DFT results

| crystal | space group | case | functional | remark | magnetic moment per atom [μB/atom] |
|---|---|---|---|---|---|
| Cu2Ge2Te3 | R-3m | - | DFT (r2SCAN) | - | 0.00 |
| LiLaW2O8 | No. 2 | - | r²SCANh | - | 0.00 |
| TaW2 | No. 123 | - | DFT (r2SCAN) | - | 0.00 |
| Cs2MnInCl6 | R-3m | - | r²SCAN+U+rVV10 | - | 0.00 |
| HfTaTi2O8 | No. 12 | ε_biax = +4.5% in the (001) plane, all other strains zero | hybrid DFT (HSE06) | - | 0.08 |
| BP | No. 136 | - | DFT (r2SCAN) | - | 0.00 |
| potassium ferricyanide (K3Fe(CN)6), 1M polytype | - | - | DFT (r2SCAN) | - | 0.06 |
| RbBa2Zr2N4F | No. 139 | - | DFT (r2SCAN) | - | 0.00 |
| Ca2LaMg3 | No. 123 | - | DFT (r2SCAN) | - | 0.00 |
| Mo3Fe | No. 65 | - | DFT (r2SCAN) | - | 0.00 |
| CaAgCu2F8 | No. 82 | - | r²SCAN+U | - | 0.08 |
| FeIrAs | No. 189 | cell parameters taken from FeCoAs | PBEsol+SOC | - | 0.68 |
| Mn5Ir | No. 12 | - | DFT (r2SCAN) | - | 0.00 |
| ZnNi2O4 | No. 1 | - | r²SCAN+U | - | 0.19 |
| K2BaMnV2O8 | No. 164 | under biaxial strain of +1% in the (11-20) plane | EV93 | - | 0.36 |
| Mn4FeCo10Ga5 | R-3m | - | DFT (r2SCAN) | - | 0.00 |
| Ba2LaRuO6 | R-3 | +1% uniaxial strain along [0001] | hybrid DFT (HSE06) | not the ground state | 0.30 |
| Y2PtZrO6 | No. 8 | - | DFT (r2SCAN) | - | 0.00 |
| MnCu2Ga | No. 216 | - | LDA+SOC | - | 0.79 |
| Ni6Pd5Pt | No. 71 | - | DFT (r2SCAN) | - | 0.62 |
| RbNaNpBr6 | No. 163 | - | r²SCAN+U | - | 0.33 |
| Y3BiS6 | No. 11 | - | r²SCAN+rVV10 | - | 0.00 |
| ThAm2O6 | P-3m1 | - | DFT (r2SCAN) | - | 1.11 |
| CaLa2Y2 | No. 166 | - | DFT (r2SCAN) | - | 0.00 |